Simulation summary

NiGe2 in Cmce by r²SCAN -> enthalpy of formation -0.1 eV/atom
wurtzite AlN in P63mc by LDA -> theoretical electronic band gap 4.4 eV; vs measured: band gap 6.2 eV (adamantine, 300 K)
ω-titanium, pressure: 3 GPa by MEAM (force field) -> lowest optical-branch frequency at the BZ center (negative for an imaginary mode) 70.52 1/cm
monoclinic Sc₂K₄Si₂O₉ in C2 by r²SCAN -> net magnetization 0.0 Bohr magnetons per atom
InSbSe₂Te, freestanding sheet, 2L, twist angle 0°, Te aligned over a subsurface Se atom by PBE+D3(BJ) -> bilayer binding energy 0.400 J/m^2
tetragonal Si (silicon) in I4̄2d by LAK -> volumetric mass density 2.11 g/cm^3, energy relative to competing phases 110 meV per atom; vs measured: Si (α): density 2.33 g/cm³ (298 K)
rhombohedral PdBa₂ in R3̄m by linear response in PBEsol -> electron-phonon coupling strength 0.12
BiSbSeTe₂, freestanding sheet, 2L, parallel, top-layer Te over bottom-layer Bi by MACE-MPA-0+D3(BJ) (machine-learned potential) -> bilayer binding energy 0.407 J/m^2